Calculated properties

r2SCAN gives the (001) surface of Mn-Ni-Ga-Al compound Mn₂Ni₄GaAl (space group P4/mmm) (outermost layer 2 Ni, subsurface MnAl) a work function of 4.43 eV.

r2SCAN predicts that the La-Ni-Zn compound La₃Ni₈Zn₃ (space group Immm) has a DOS(E_F) of 0.61 per eV per atom.

r2SCAN gives OsSbAs (space group Pmn2₁) an energy above the hull (EAH) of 22 meV/atom, a cohesive energy (E_coh) of 4.66 eV/atom, a ρ_calc of 11.09 g/cm3 and a formation energy with SOC of -0.137 eV/atom.

r2SCAN gives omeiite (OsAs2) (space group Pnnm) an average phonon frequency of the Os atoms of 160 cm-1 and an average phonon frequency of the As atoms of 222 cm-1.

r²SCAN+U gives BaV(PO4)2 (space group C2/m) (at 300 K) a median phonon group velocity (heat-carrying modes, κ_max direction) of 2.5 km s⁻¹ and a median heat-carrier lifetime in the most thermally conductive direction of 1.0 ps.

HSE06 gives Rb2NbO2F3 (space group Pnma) a calculated bandgap of 4.70 eV.

SevenNet-0 (machine-learned potential) gives CuAlSn2O6 (space group R3) (at 4 GPa) (remark: without LO-TO splitting) a highest optical phonon frequency at Γ of 657 cm-1.

r²SCANh predicts that spinel cadmium indium oxide (space group Fd3̄m) has a calculated bandgap of 2.39 eV.